DFT results

Q: What does r²SCAN+rVV10 give for orthorhombic PtSi(101)/cubic SrTiO₃(110) (remark: this method failed a lab check: work of separation)?
A: The W_sep is 1.08 J/m2.

Q: What does r2SCAN give for orthorhombic Y₃Ir₂Sn₃ (#63)?
A: The Ir–Sn nearest-neighbor distance is 2.64 Å and the Y–Ir nearest-neighbor distance is 2.99 Å.

Task: estimate the r2SCAN result for tetragonal RhZnGe (#129).
Answer: unscreened Drude plasma energy 5.57 eV, unscreened plasma energy (minimum over polarisation directions) 4.33 eV, lowest plasmon energy ħω_pl 18.02 eV, Q_LSP (−ε′/ε″) at 633 nm 0.05, solar absorptance of an opaque sample 44 % and visible transmittance T_vis at a film thickness of 10 nm 42 %

Q: What does r2SCAN give for Rb2NdP5O15 (Cc)?
A: The B0 is 59 GPa.